DFT results

| crystal | space group | functional | result |
|---|---|---|---|
| NiCuSb₂ | P-3m1 | r²SCAN | unit-cell volume (4 atoms) 73.08 Å³ |
| YNbO₄ | P2₁ | MACE-MPA-0 (machine-learned potential) | unit-cell volume (12 atoms) 150.4 Å³ |
| matlockite-type BaIF | P4/nmm | HSEsol | unit-cell volume 168.1 Å³; number of atoms in the cell 6 |
| Zn₂SSe | P3m1 | GGA-PBEsol | unit-cell volume 82.83 Å³; number of formula units Z 1 |